Calculated properties

With LDA, we obtain for Ag$_{2}$In (Pmmn) a ΔE$_{f}$ of -0.04 eV per atom.
Calculations on PbMoSe$_{4}$ (P-1) with HSE06 yield a ΔE$_{f}$ of -0.37 eV per atom.
With r2SCAN, we obtain for YPdP (P6$_{3}$/mmc) a ΔE$_{f}$ of -1.39 eV per atom.
Calculations on AcCrGe$_{3}$ (P6$_{3}$/mmc) with r2SCAN yield a ΔE$_{f}$ of -0.43 eV per atom.
With r2SCAN+rVV10, we obtain for LaB (Cmcm) a ΔE$_{f}$ of -0.36 eV per atom.
Calculations on AgZn$_{3}$Ga$_{3}$ (P6$_{3}$/m) with r2SCAN yield a ΔE$_{f}$ of 0.10 eV per atom.
With r2SCAN, we obtain for CoIr3Si2 (Pmc21) a ΔE$_{f}$ of -0.46 eV per atom.
Calculations on Sc$_{2}$Mg$_{2}$Fe (I4/mmm) with r2SCAN yield a ΔE$_{f}$ of -0.04 eV per atom.
Calculations on LaCoGeN (P4/nmm) with r2SCAN yield a ΔE$_{f}$ of -0.86 eV per atom.
Calculations on MgGeN$_{2}$ (I-42d) with WC yield a ΔE$_{f}$ of -0.80 eV per atom.
Calculations on SrAu4Al8Si (I4/mmm) with r2SCAN yield a ΔE$_{f}$ of -0.54 eV per atom.
With r2SCAN+SOC, we obtain for SrIn2 (I41/amd) a ΔE$_{f}$ of -0.53 eV per atom.